{"formula": "Pt4SnSb3", "sg": "P6_3/mmc, #194", "xc": "r2SCAN", "net moment m per formula unit [μB]": 0.00}
{"formula": "PbPdO2", "sg": "Imma, #74", "xc": "PBE", "total magnetic moment per formula unit [μB]": 0.00}
{"formula": "HgAu2SeS", "sg": "P31", "xc": "r²SCAN+rVV10", "total magnetic moment [μB per formula unit]": 0.00}
{"formula": "Mn2CoSn", "sg": "Imm2", "xc": "r2SCAN", "net moment [μB/formula unit]": 0.00}